crystal & symmetry & system & functional & remark & result \\
\hline
Hf3Sr2O8 & C2/m & V_Hf, Wyck. 4h, x/a = 0, y/b = 0.26, z/c = 0.5 & r2SCAN with HSE06 band edges & - & E(3+/2+) - E_VBM 0.61 eV; E_CBM - E(3+/2+) 5.34 eV; E(2+/+) - E_VBM 1.18 eV; E_CBM - E(2+/+) 4.77 eV; E(+/0) - E_VBM 1.31 eV; E_CBM - E(+/0) 4.64 eV \\
perovskite yttrium orthoscandate & - & Mg_Y & HSE06 & - & E(+/-) - E_VBM 0.80 eV; E_CBM - E(+/-) 5.53 eV \\
3R-molybdenum sulfoselenide & R3m & H_i & DD-RSH-CAM & - & E(+/0) - E_VBM 1.03 eV; E_CBM - E(+/0) 0.31 eV; E(0/-) - E_VBM 1.16 eV; E_CBM - E(0/-) 0.19 eV \\
RbZn4B3O9 & P2/c & V_Zn, Wyckoff position 4g (0.49, 0.15, 0.12) & HSE06 & - & E(-/2-) - E_VBM 1.60 eV; E_CBM - E(-/2-) 3.16 eV \\
ScVO4 & Cmcm & O vacancy, site 8f at 0 0.24 0.04 & DD-RSH-CAM & further charges may be stable & E(2+/+) - E_VBM 2.25 eV; E_CBM - E(2+/+) 4.00 eV \\
α-quartz GeO2 & P3121 & F on O's site next to F on O's site & HSE06 & - & E(2+/0) - E_VBM 3.14 eV; E_CBM - E(2+/0) 2.33 eV; E(0/2-) - E_VBM 5.36 eV; E_CBM - E(0/2-) 0.10 eV \\
strontium cyanate & R3c & S_N, 18b site (0.02, 0.12, 0.64) & r2SCAN with HSE06 band edges & - & E(+/0) - E_VBM 3.70 eV; E_CBM - E(+/0) 1.68 eV; E(0/-) - E_VBM 4.92 eV; E_CBM - E(0/-) 0.46 eV \\
Ga4AsP3 & P-43m & P_Ga & HSE06 & - & E(2+/+) - E_VBM 1.03 eV; E_CBM - E(2+/+) 0.91 eV; E(+/0) - E_VBM 1.18 eV; E_CBM - E(+/0) 0.76 eV; E(0/-) - E_VBM 1.86 eV; E_CBM - E(0/-) 0.08 eV \\
ZnCdTe2 & R3m & V_Te, on the 3a site, fractional coordinates 0, 0, 0.62 & DD-RSH-CAM & - & E(2+/0) - E_VBM 0.59 eV; E_CBM - E(2+/0) 1.52 eV; E(0/2-) - E_VBM 1.88 eV; E_CBM - E(0/2-) 0.23 eV \\
wurtzite MgTe & P63mc & Sb on Te's site & DD-RSH-CAM & further charges may be stable & E(3+/+) - E_VBM 0.51 eV; E_CBM - E(3+/+) 3.57 eV; E(+/0) - E_VBM 1.03 eV; E_CBM - E(+/0) 3.05 eV; E(0/-) - E_VBM 1.28 eV; E_CBM - E(0/-) 2.80 eV \\
KAuSe & Cmcm & interstitial H & r2SCAN+rVV10 with HSE06 band edges & - & E(0/-) - E_VBM 1.38 eV; E_CBM - E(0/-) 1.36 eV \\
α-quartz silicon(IV) oxide & - & S_O-S_O pair & PBE0 & - & E(2+/+) - E_VBM 1.97 eV; E(+/0) - E_VBM 2.64 eV \\
Ta3LiO8 & C2/c & V_O, site (0.15, 0.05, 0.06), multiplicity 8, Wyckoff letter f & HSE06 & further charges may be stable & E(2+/+) - E_VBM 3.90 eV; E_CBM - E(2+/+) 1.08 eV; E(+/0) - E_VBM 3.99 eV; E_CBM - E(+/0) 0.99 eV \\
Ca4Nb2O9 & P21/c & Ca vacancy, site 4e at 0.41 0.05 0.16 & r2SCAN with HSE06 band edges & By its imaginary polar vibration the perfect crystal would distort at 0 K, and these numbers are for the undistorted form & E(4+/3+) - E_VBM 0.48 eV; E_CBM - E(4+/3+) 4.12 eV; E(3+/2+) - E_VBM 0.79 eV; E_CBM - E(3+/2+) 3.82 eV; E(2+/-) - E_VBM 1.39 eV; E_CBM - E(2+/-) 3.22 eV \\
CaSrF4 & R-3m & F_i & r2SCAN with HSE06 band edges & - & E(+/0) - E_VBM 0.91 eV; E_CBM - E(+/0) 8.13 eV; E(0/-) - E_VBM 1.97 eV; E_CBM - E(0/-) 7.07 eV \\
gallium monoarsenide & - & Ga_As-Mg_Ga pair & HSE06 & - & E(3+/0) - E_VBM 0.02 eV; E_CBM - E(3+/0) 1.33 eV; E(0/-) - E_VBM 0.26 eV; E_CBM - E(0/-) 1.08 eV; E(-/2-) - E_VBM 1.29 eV; E_CBM - E(-/2-) 0.05 eV \\